Simulation summary

r2SCAN+rVV10 run on calcium scandium zirconium antimonide (Ca2ScZrSb4) (P2/m) finished: colour CIELAB (L*) = 64, colour CIELAB (a*) = 6, colour CIELAB (b*) = 4, colour CIELAB (C*) = 8